Computed values

According to DFT (r2SCAN), TiHf2N [Immm, #71] has a rms displacement at 298 K (N, a) of 0.064 Å, a rms displacement at 298 K (N, b) of 0.062 Å and a rms displacement at 298 K (N, c) of 0.073 Å.
According to DFT (r2SCAN), hexagonal trilithium phosphide [P6_3/mmc, #194] has a rms displacement at 298 K (Li, c) of 0.148 Å, a rms displacement at 298 K (Li, perpendicular to c) of 0.137 Å, a rms displacement at 298 K (P, c) of 0.094 Å and a rms displacement at 298 K (P, perpendicular to c) of 0.088 Å.